DFT results

NaMgAs (P4/nmm), (100) surface, ending in NaMgAs over NaMgAs, from the bulk band edges by HSE → surface electron affinity 2.87 eV
CuFeSe2 (P-42m), (110) surface, ending in half a plane of FeSe over CuSe, from the bulk band edges by r²SCAN → surface electron affinity 5.02 eV
ordered Hg₀.₅Cd₀.₅S (Pna2₁, orthorhombic), (110) face, HgS-terminated, with HgS beneath, from the bulk band edges by HSE → surface electron affinity 4.62 eV
magnesium heptaboride (MgB₇) (Imma, orthorhombic), (010) face, B-terminated, with B and 3 B beneath, from the bulk band edges by r²SCAN → surface electron affinity 3.10 eV
Ba3AsN (C2/m), (110) surface, ending in BaAs over 2 Ba, from the bulk band edges by r2SCAN+rVV10 → surface electron affinity 1.72 eV
Bi1 Ca2 (I4/mmm, tetragonal), (101) face, terminated by half a plane of Ca, with Ca and Bi beneath, from the bulk band edges by r2SCAN+rVV10 → surface electron affinity 2.62 eV
rock-salt magnesium sulfide (Fm3̄m, cubic), (110) face, MgS-terminated, with MgS beneath, from the bulk band edges by r²SCAN → surface electron affinity 2.28 eV
InAlN2 (Pna21), (110) surface, ending in InN over InN, from the bulk band edges by r²SCAN → surface electron affinity 3.61 eV
La4 Li1 Ni1 O8 (Cmmm, orthorhombic), (010) face, terminated by 2 O, with 2 La beneath, from the bulk band edges by r2SCAN+U → surface electron affinity 2.67 eV
Al1 P3, (101̄1) slab, t ≈ 10 Å, outermost Al atoms replaced with In by r²SCAN → electron affinity 3.72 eV
PbS3 (P21/m), (001) surface, ending in S over S and S, from the bulk band edges by r2SCAN+rVV10 → surface electron affinity 4.64 eV
manganese carbodiimide (MnCN₂) (R3̄m, rhombohedral), (112̄0) face, MnCN₂-terminated, with MnCN₂ beneath, from the bulk band edges by r²SCAN → surface electron affinity 2.61 eV
Ag1 Ba1 F1 Se1 (P4/nmm, tetragonal), (101) face, Ba-terminated, with AgF beneath, from the bulk band edges by HSE → surface electron affinity 1.12 eV
ordered In₀.₅Al₀.₅Cl₃ (C2, monoclinic), nanosheet, layer count 4 by r2SCAN+D3(BJ) → surface electron affinity 3.80 eV
Be1 Cd1 S2 (Pmc2₁, orthorhombic), (010) face, Cd-terminated, with S beneath, from the bulk band edges by r²SCAN → surface electron affinity 3.26 eV
Li1 Rh1 Se2 (P3̄m1, trigonal), (101̄0) face, 16.3-Å-thick slab by r²SCAN → surface electron affinity 5.17 eV
Sr2Cu3O4Cl2 (I4/mmm), (112) surface, ending in Sr over CuO2Cl2, from the bulk band edges by HSE → surface electron affinity 1.86 eV
quadruple perovskite CaCu₃Mn₄O₁₂ (Im3̄, cubic), (310) face, terminated by 2 Cu (out of Cu₂Mn₂), with 3 O beneath, from the bulk band edges by r²SCAN → surface electron affinity 4.51 eV
As2 Cs3 Na2 Rb1 (P3m1, trigonal), (112̄0) face, 13.5-Å-thick slab by HSE → surface electron affinity 2.11 eV
Co1 O14 S2 Te2 Y2 (P1̄, triclinic), (010) face, O-terminated, with O and OTe beneath, from the bulk band edges by r2SCAN+U → surface electron affinity 3.29 eV
As1 Bi1 O5 Pb1 (C2/m, monoclinic), (111̄) face, Pb-terminated, with O beneath, from the bulk band edges by HSE → surface electron affinity 1.88 eV
sodalite-type Cd₄Al₆O₁₂Te, (100) face, terminated by half a plane of Al, with 2 Cd beneath, from the bulk band edges by HSE → surface electron affinity 4.38 eV
double perovskite NaPr₂IrO₆, (001) face, terminated by 0.5 O (out of 2 O), with PrO, PrO, 2 O, NaIr, 2 O, PrO, PrO, 2 O and NaIr beneath, from the bulk band edges by HSE (remark: 4f levels left out) → surface electron affinity 4.00 eV
Cs1 Rb1 Se4 Y2 (P6̄m2, hexagonal), (112̄0) face, 4.2-Å-thick slab by r²SCAN → surface electron affinity 2.18 eV
manganese metasilicate (MnSiO₃) (Pbcn, orthorhombic), (010) face, MnO₂-terminated, with Mn beneath, from the bulk band edges by HSE → surface electron affinity 2.47 eV
Ag1 Ca1 O4 V1 (Pnma, orthorhombic), (001) face, terminated by half a plane of O, with half a plane of O, Ag, V, 2 O, Ca, Ca, 2 O, V, Ag and 2 O beneath, from the bulk band edges by HSE → surface electron affinity 3.59 eV
lithium yttrium tungstate (LiYW₂O₈) (P2/c, monoclinic), (011) face, O-terminated, with half a plane of Li₂O₂ and W beneath, from the bulk band edges by r²SCAN → surface electron affinity 3.93 eV
As4 Ga1 In4 P1 (Cm, monoclinic), (010) face, 8.4-Å-thick slab by r2SCAN+rVV10 → surface electron affinity 3.90 eV
In1 S1 Te1 (P2₁/c, monoclinic), (010) face, InTe-terminated, with 2 S beneath, from the bulk band edges by HSE → surface electron affinity 4.56 eV
Ba2SrO3 (Immm), (001) surface, ending in Ba over O, from the bulk band edges by HSE → surface electron affinity 0.01 eV
Cl4 Er1 Na1 (P2/c, monoclinic), (100) face, terminated by half a plane of Na, with Cl beneath, from the bulk band edges by r2SCAN+rVV10 (remark: 4f levels left out) → surface electron affinity 1.63 eV
Cu6 S8 Se4 Sn3 Zn3 (Cm, monoclinic), (010) face, Zn₃Sn₃Se₄S₂-terminated, with Cu₆S₆ beneath, from the bulk band edges by r²SCAN → surface electron affinity 5.16 eV